We ran DFT-r2SCAN on the magnesium iridium zinc silicide MgIrZnSi (P-6m2) and found that its Ir 5d projected DOS at the Fermi level (states/eV per Ir atom) is 0.21, its Zn 3d projected DOS at the Fermi level (states/eV per Zn atom) is 0.005 and its Si 3p projected DOS at the Fermi level (states/eV per Si atom) is 0.24.

When FeAl3 (Cmcm) is calculated with DFT-r2SCAN, the Fe 3d projected DOS at the Fermi level (states/eV per Fe atom) is 0.39 and the Al 3p projected DOS at the Fermi level (states/eV per Al atom) is 0.12.

When ZrCoAu intermetallic (Cmcm) is calculated with DFT-r2SCAN, the Zr 4d projected DOS at the Fermi level (states/eV per Zr atom) is 0.50, the Co 3d projected DOS at the Fermi level (states/eV per Co atom) is 0.39 and the Au 5d projected DOS at the Fermi level (states/eV per Au atom) is 0.042.

We ran DFT-r2SCAN on ZrFeCo (Imma) and found that its Zr 4d projected DOS at the Fermi level (states/eV per Zr atom) is 0.67, its Fe 3d projected DOS at the Fermi level (states/eV per Fe atom) is 0.50 and its Co 3d projected DOS at the Fermi level (states/eV per Co atom) is 0.64.

When the barium gallium tin oxide Ba<sub>3</sub>GaSn<sub>2</sub>O<sub>9</sub> (P-3m1) is calculated with DFT-r2SCAN, the Ba 5d projected DOS at the Fermi level (states/eV per Ba atom) is 0.032, the Ga 4s projected DOS at the Fermi level (states/eV per Ga atom) is 0.00, the Ga 4p projected DOS at the Fermi level (states/eV per Ga atom) is 0.008, the Sn 5s projected DOS at the Fermi level (states/eV per Sn atom) is 0.00, the Sn 5p projected DOS at the Fermi level (states/eV per Sn atom) is 0.009 and the O 2p projected DOS at the Fermi level (states/eV per O atom) is 0.66.

When Y2Zn16Si (R3m) is calculated with DFT-r2SCAN, the Y 4d projected DOS at the Fermi level (states/eV per Y atom) is 0.57, the Zn 3d projected DOS at the Fermi level (states/eV per Zn atom) is 0.006 and the Si 3p projected DOS at the Fermi level (states/eV per Si atom) is 0.16.

When the bismuth tin sulfide Bi<sub>2</sub>Sn<sub>5</sub>S<sub>8</sub> (P-3m1) is calculated with r2SCAN+rVV10, the Bi 6s projected DOS at the Fermi level (states/eV per Bi atom) is 0.001, the Bi 6p projected DOS at the Fermi level (states/eV per Bi atom) is 0.007, the Sn 5s projected DOS at the Fermi level (states/eV per Sn atom) is 0.006, the Sn 5p projected DOS at the Fermi level (states/eV per Sn atom) is 0.007 and the S 3p projected DOS at the Fermi level (states/eV per S atom) is 0.007.

When the yttrium niobium manganese silicide Y<sub>2</sub>NbMnSi<sub>2</sub> (P-4m2) is calculated with DFT-r2SCAN, the Y 4d projected DOS at the Fermi level (states/eV per Y atom) is 0.51, the Nb 4d projected DOS at the Fermi level (states/eV per Nb atom) is 0.67, the Mn 3d projected DOS at the Fermi level (states/eV per Mn atom) is 0.48 and the Si 3p projected DOS at the Fermi level (states/eV per Si atom) is 0.17.

When Y<sub>2</sub>Al<sub>3</sub> intermetallic (Cmce) is calculated with DFT-r2SCAN, the Y 4d projected DOS at the Fermi level (states/eV per Y atom) is 1.07 and the Al 3p projected DOS at the Fermi level (states/eV per Al atom) is 0.35.

When the actinium copper cobalt oxide Ac<sub>3</sub>Cu<sub>2</sub>CoO<sub>9</sub> (P-3m1) is calculated with r2SCAN+U, the Cu 3d projected DOS at the Fermi level (states/eV per Cu atom) is 0.17, the Co 3d projected DOS at the Fermi level (states/eV per Co atom) is 0.060, the Ac 6d projected DOS at the Fermi level (states/eV per Ac atom) is 0.001, the Ac 5f projected DOS at the Fermi level (states/eV per Ac atom) is 0.002 and the O 2p projected DOS at the Fermi level (states/eV per O atom) is 0.038.

We ran DFT-r2SCAN on ScIr2PdB (P4/mmm) and found that its Sc 3d projected DOS at the Fermi level (states/eV per Sc atom) is 0.039, its Ir 5d projected DOS at the Fermi level (states/eV per Ir atom) is 0.10, its Pd 4d projected DOS at the Fermi level (states/eV per Pd atom) is 0.17 and its B 2p projected DOS at the Fermi level (states/eV per B atom) is 0.086.

We ran r2SCAN+rVV10 on SnLa<sub>8</sub>Sb<sub>3</sub>Te<sub>4</sub> (R-3m) and found that its La 5d projected DOS at the Fermi level (states/eV per La atom) is 0.61, its La 4f projected DOS at the Fermi level (states/eV per La atom) is 0.10, its Sn 5s projected DOS at the Fermi level (states/eV per Sn atom) is 0.002, its Sn 5p projected DOS at the Fermi level (states/eV per Sn atom) is 0.15, its Sb 5s projected DOS at the Fermi level (states/eV per Sb atom) is 0.002 and its Sb 5p projected DOS at the Fermi level (states/eV per Sb atom) is 0.079.

When Ta<sub>6</sub>CoAl<sub>2</sub> intermetallic (P-62m) is calculated with DFT-r2SCAN, the Ta 5d projected DOS at the Fermi level (states/eV per Ta atom) is 0.55, the Co 3d projected DOS at the Fermi level (states/eV per Co atom) is 0.52 and the Al 3p projected DOS at the Fermi level (states/eV per Al atom) is 0.099.

We ran DFT-r2SCAN on Sc<sub>2</sub>Ir<sub>3</sub>Al<sub>9</sub> intermetallic (C2/c) and found that its Sc 3d projected DOS at the Fermi level (states/eV per Sc atom) is 0.70, its Ir 5d projected DOS at the Fermi level (states/eV per Ir atom) is 0.26 and its Al 3p projected DOS at the Fermi level (states/eV per Al atom) is 0.21.

We ran DFT-r2SCAN on Cu<sub>12</sub>Sb<sub>4</sub>S<sub>13</sub> (I-43m) and found that its Cu 3d projected DOS at the Fermi level (states/eV per Cu atom) is 0.71, its Sb 5s projected DOS at the Fermi level (states/eV per Sb atom) is 0.019, its Sb 5p projected DOS at the Fermi level (states/eV per Sb atom) is 0.14 and its S 3p projected DOS at the Fermi level (states/eV per S atom) is 0.57.

We ran DFT-r2SCAN on YIr3Zn2 (P6/mmm) and found that its Y 4d projected DOS at the Fermi level (states/eV per Y atom) is 0.44, its Ir 5d projected DOS at the Fermi level (states/eV per Ir atom) is 1.13 and its Zn 3d projected DOS at the Fermi level (states/eV per Zn atom) is 0.051.

When the nickel carbide Ni<sub>3</sub>C (Pnma) is calculated with DFT-r2SCAN, the Ni 3d projected DOS at the Fermi level (states/eV per Ni atom) is 0.61 and the C 2p projected DOS at the Fermi level (states/eV per C atom) is 0.24.

When the strontium calcium indium oxide Sr<sub>2</sub>CaInO (P4/mmm) is calculated with r2SCAN+rVV10, the Sr 4d projected DOS at the Fermi level (states/eV per Sr atom) is 0.35, the Ca 3d projected DOS at the Fermi level (states/eV per Ca atom) is 0.24, the In 5s projected DOS at the Fermi level (states/eV per In atom) is 0.011, the In 5p projected DOS at the Fermi level (states/eV per In atom) is 0.99 and the O 2p projected DOS at the Fermi level (states/eV per O atom) is 0.009.

We ran DFT-r2SCAN on Sr4PdIn (C2/c) and found that its Sr 4d projected DOS at the Fermi level (states/eV per Sr atom) is 0.49, its Pd 4d projected DOS at the Fermi level (states/eV per Pd atom) is 0.050, its In 5s projected DOS at the Fermi level (states/eV per In atom) is 0.021 and its In 5p projected DOS at the Fermi level (states/eV per In atom) is 0.86.

We ran DFT-r2SCAN on Ni<sub>3</sub>Ir<sub>2</sub>Cu intermetallic (Fddd) and found that its Ni 3d projected DOS at the Fermi level (states/eV per Ni atom) is 1.02, its Ir 5d projected DOS at the Fermi level (states/eV per Ir atom) is 1.06 and its Cu 3d projected DOS at the Fermi level (states/eV per Cu atom) is 0.28.

When SrCaGa2Si2 (P63/mmc) is calculated with DFT-r2SCAN, the Sr 4d projected DOS at the Fermi level (states/eV per Sr atom) is 0.53, the Ca 3d projected DOS at the Fermi level (states/eV per Ca atom) is 0.46, the Ga 4s projected DOS at the Fermi level (states/eV per Ga atom) is 0.028, the Ga 4p projected DOS at the Fermi level (states/eV per Ga atom) is 0.24 and the Si 3p projected DOS at the Fermi level (states/eV per Si atom) is 0.18.

We ran r2SCAN+rVV10 on Sr<sub>2</sub>CoIr intermetallic (R3m) and found that its Sr 4d projected DOS at the Fermi level (states/eV per Sr atom) is 0.47, its Co 3d projected DOS at the Fermi level (states/eV per Co atom) is 0.59 and its Ir 5d projected DOS at the Fermi level (states/eV per Ir atom) is 0.36.

When Ti9Ni2Ru18B8 (P4/mbm) is calculated with DFT-r2SCAN, the Ti 3d projected DOS at the Fermi level (states/eV per Ti atom) is 0.29, the Ni 3d projected DOS at the Fermi level (states/eV per Ni atom) is 1.10, the Ru 4d projected DOS at the Fermi level (states/eV per Ru atom) is 0.45 and the B 2p projected DOS at the Fermi level (states/eV per B atom) is 0.11.

We ran DFT-r2SCAN on InHf<sub>4</sub>SiC<sub>2</sub> (P-6m2) and found that its Hf 5d projected DOS at the Fermi level (states/eV per Hf atom) is 0.49, its In 5s projected DOS at the Fermi level (states/eV per In atom) is 0.023, its In 5p projected DOS at the Fermi level (states/eV per In atom) is 0.15, its Si 3p projected DOS at the Fermi level (states/eV per Si atom) is 0.29 and its C 2p projected DOS at the Fermi level (states/eV per C atom) is 0.054.

We ran DFT-r2SCAN on MnFe<sub>3</sub> intermetallic (P6<sub>3</sub>/mmc) and found that its Mn 3d projected DOS at the Fermi level (states/eV per Mn atom) is 0.22 and its Fe 3d projected DOS at the Fermi level (states/eV per Fe atom) is 0.76.

We ran DFT-r2SCAN on Sr5Ga2Al3Sn (P-6m2) and found that its Sr 4d projected DOS at the Fermi level (states/eV per Sr atom) is 0.31, its Ga 4s projected DOS at the Fermi level (states/eV per Ga atom) is 0.028, its Ga 4p projected DOS at the Fermi level (states/eV per Ga atom) is 0.46, its Al 3p projected DOS at the Fermi level (states/eV per Al atom) is 0.28, its Sn 5s projected DOS at the Fermi level (states/eV per Sn atom) is 0.008 and its Sn 5p projected DOS at the Fermi level (states/eV per Sn atom) is 0.38.

We ran DFT-r2SCAN on Zr<sub>2</sub>Ga intermetallic (P-62m) and found that its Zr 4d projected DOS at the Fermi level (states/eV per Zr atom) is 0.79, its Ga 4s projected DOS at the Fermi level (states/eV per Ga atom) is 0.023 and its Ga 4p projected DOS at the Fermi level (states/eV per Ga atom) is 0.25.

When MnFeCo<sub>6</sub> intermetallic (Amm2) is calculated with DFT-r2SCAN, the Mn 3d projected DOS at the Fermi level (states/eV per Mn atom) is 0.31, the Fe 3d projected DOS at the Fermi level (states/eV per Fe atom) is 0.45 and the Co 3d projected DOS at the Fermi level (states/eV per Co atom) is 0.68.

We ran DFT-r2SCAN on YMgAu<sub>2</sub>Al<sub>2</sub> intermetallic (P-3m1) and found that its Y 4d projected DOS at the Fermi level (states/eV per Y atom) is 0.99, its Au 5d projected DOS at the Fermi level (states/eV per Au atom) is 0.098 and its Al 3p projected DOS at the Fermi level (states/eV per Al atom) is 0.56.

When La<sub>2</sub>GaAl<sub>7</sub> intermetallic (P4mm) is calculated with DFT-r2SCAN, the La 5d projected DOS at the Fermi level (states/eV per La atom) is 0.80, the La 4f projected DOS at the Fermi level (states/eV per La atom) is 0.17, the Ga 4s projected DOS at the Fermi level (states/eV per Ga atom) is 0.16, the Ga 4p projected DOS at the Fermi level (states/eV per Ga atom) is 0.27 and the Al 3p projected DOS at the Fermi level (states/eV per Al atom) is 0.22.

We ran DFT-r2SCAN on RaTl3 (P63/mmc) and found that its Ra 6d projected DOS at the Fermi level (states/eV per Ra atom) is 0.67, its Tl 6s projected DOS at the Fermi level (states/eV per Tl atom) is 0.035 and its Tl 6p projected DOS at the Fermi level (states/eV per Tl atom) is 0.45.

When Au<sub>3</sub>InGa<sub>7</sub> intermetallic (R-3c) is calculated with DFT-r2SCAN, the Au 5d projected DOS at the Fermi level (states/eV per Au atom) is 0.075, the In 5s projected DOS at the Fermi level (states/eV per In atom) is 0.19, the In 5p projected DOS at the Fermi level (states/eV per In atom) is 0.31, the Ga 4s projected DOS at the Fermi level (states/eV per Ga atom) is 0.092 and the Ga 4p projected DOS at the Fermi level (states/eV per Ga atom) is 0.35.